| crystal | symmetry | system | functional | remark | result | measured |
|---|---|---|---|---|---|---|
| Ce3Ag4Sn4 | Immm | (121) surface | r²SCAN | - | work function 3.84 eV | - |
| Sc7C2Cl10 | C2/m | - | r²SCAN | - | bulk modulus B 33.8 GPa | - |
| Pm-3m LaAlO3(110) on F-43m ZrCoBi(110) | - | - | r²SCAN+rVV10 with HSE06 band edges | - | VBO (film − the substrate) -3.23 eV; CBO (film − the substrate) 0.344 eV | - |
| Cu2InGaTe2Se2 | C2 | - | HSE06 with spin-orbit coupling | - | offset of the lowest direct bandgap above the fundamental bandgap (HSE06 hybrid functional with spin–orbit interaction) 0.00 eV; HSE06 band gap reduction due to spin-orbit coupling 0.17 eV | - |
| Ti2NiIr | Fmmm | - | r²SCAN | - | density of states at the Fermi energy including spin-orbit interaction 0.92 per eV per atom; cohesive energy per atom with spin-orbit coupling (SOC) 5.72 eV/atom | - |
| Na2Sc2ZrS6 | C2/m | - | r²SCAN shifted to the HSE06 gap | - | calculated absorption onset energy minus bandgap 0.75 eV; direct absorption onset at α = 10 μm⁻¹ 3.22 eV; direct-transition absorption coefficient α(589 nm) 0.00 per μm; theoretical maximum power conversion efficiency of a 0.5 μm thick solar cell from direct absorption 2.3 % | - |
| KTl15Bi4 | P4/mmm | - | r²SCAN+rVV10 | - | total magnetic moment per atom 0.00 μ_B/atom | - |
| F-43m ZnS(110) on P4/nmm Ba2OTe(001) | - | - | r²SCAN+rVV10 | - | interface separation energy 0.354 J m⁻²; smallest cross-interface atomic separation 2.70 Å; potential step due to the interface dipole 1.31 eV | - |
| vacancy-ordered double perovskite Cs2TeI6 | - | vacancy on the Te sublattice (V_Te), assuming phase equilibrium with the bulk decomposition products | r²SCAN+rVV10 with HSE06 band edges | - | E_form at the VBM (q = +4) 2.36 eV; E_form at the VBM (q = +3) 2.25 eV; E_form at the VBM (q = +2) 1.41 eV; E_form at the VBM (q = +1) 1.69 eV; E_form at the VBM (q = 0) 2.14 eV; E_form at the VBM (q = -1) 3.54 eV | - |
| Mg2Ir3Sn | R-3m | - | r²SCAN | - | closest Ir–Sn contact distance 2.60 Å; distance between nearest magnesium atoms 3.00 Å | - |
| PtGeSe | P213 | - | HSE06 | - | density ρ 10.50 g/cc; average nearest-neighbor distance 2.465 Å; a 6.030 Å; mean nearest-neighbour (NN) distance of selenium for a coordination number of 4 2.526 Å | PtGeSe (orthorhombic, Pca21): density = 10.52 g/cm³ (X-ray density) |
| CaNiRuO6 | C2 | - | r²SCAN+U | - | phonon band center 377 cm^-1; Debye temperature from the mean phonon frequency 723 K; widest phononic band gap 88 cm^-1; ZPVE 70.1 meV per atom; c_V(298 K) 0.565 J/g·K | - |
| Sr2GeTe2S2 | P21/m | at 300 kelvin | r²SCAN+rVV10 | - | intragranular κ_lat along the a axis (grain size 100 nm) 0.51 W/(m K); lattice thermal conductivity along the b axis within a single 100 nm grain 0.54 W/(m K); lattice thermal conductivity along the c axis within a single 100 nm grain 0.62 W/(m K) | - |
| Ba4NiRe2O12 | R-3m | - | r²SCAN+U | - | fully spin-polarised energy range at the top of the valence band 0.02 eV; opposite-spin conduction band edge above the CBM 0.02 eV | - |
| SrMnP2O7 | P21/c | at 600 K | r²SCAN+U | - | frequency at which the normalised accumulated lattice thermal conductivity for 100 nm crystallites reaches 50% 56 cm^-1; frequency at which the normalised accumulated lattice thermal conductivity for 100 nm crystallites reaches 90% 166 cm^-1 | - |
| BeAl2SiO6 | I41/amd | - | HSE06 | - | calculated smallest direct band-gap energy E_g,dir 7.85 eV | - |
| ordered GaP0.4Sb0.6 | R3m | - | rev-vdW-DF2 | doubtful: it includes the strain energy of another functional's geometry | enthalpy of formation -0.16 eV/atom | - |
| BaP4Te2 | Pnma | substitutional C impurity at the P site (C_P), on the 8d position, fractional coordinates 0.07, 0.01, 0.46 | r²SCAN+rVV10 with HSE06 band edges | - | number of unpaired electrons in the +3 charge state 0.00; number of unpaired electrons in the +1 charge state 0.00; number of unpaired electrons in the 0 charge state 1; number of unpaired electrons in the -1 charge state 0.00 | - |
| Ba6Pt2Se | R3 | - | r²SCAN | - | atomic volume 46.3 Å^3/atom | - |
| Rh5Si3 | Pbam | - | r²SCAN | - | ε_2 at 3 eV excluding the intraband (Drude) term 14; ε_2 at 5 eV excluding the intraband (Drude) term 8.3 | - |
| SbTeI | C2/m | - | r²SCAN+rVV10 | without LO-TO splitting | highest Γ-point phonon frequency 178 cm^-1 | - |
| ordered Ga0.5In0.5Bi | Ama2 | - | PET-OMAD-S (machine-learned potential) | - | compression modulus 37 GPa | - |
| CdHgZn2Se4 | P-42m | - | MACE-MPA-0 (machine-learned potential) | - | arithmetic mean of the Voigt and Reuss shear moduli 17.29 GPa; isotropic Young's modulus in the Voigt–Reuss–Hill (VRH) scheme 46.19 GPa; elastic constant C11 57.95 GPa; elastic constant C12 39.81 GPa; elastic constant C13 40.85 GPa; elastic constant C33 63.37 GPa | - |
| Mg8Mn | I4/mmm | - | r²SCAN | - | enthalpy of formation 0.05 eV/atom | - |